DFT results

Formula & Symmetry & Theory & Remark & Result \\
\hline
orthorhombic CuGe2As3 & Imm2 & vdW-DF2 & - & unit-cell volume 305.9 Å³; number of atoms in the cell 12 \\
trigonal NaKCsP & P-3m1 & vdW-DF3-opt2 & doubtful: it relaxed to a cell whose proportions differ from the given one's by over 8% & volume of the conventional unit cell 270.6 Å³; number of atoms in the cell 8 \\
tetragonal Ir5TiSc4 & P4/mmm & PET-OMAD-S (machine-learned potential) & - & cell volume V (Z = 1) 159.3 Å³; volume per atom 15.93 Å³ \\
rhombohedral SnGe3 & R3m & GFN1-xTB (tight binding) & - & unit cell volume (hexagonal axes) 314.3 Å³; number of formula units Z 3 \\